With HSE06, we obtain for the manganese iridium oxide MnIrO4 (space group I41md) (temperature: 300) a four-phonon scattering fraction for heat-carrying phonons at 300 K (BTE, HSE06) of 1.7 % and a HSE06 BTE mean free path Λ50 at 50% thermal conductivity accumulation at 300 K of 184.6 nm.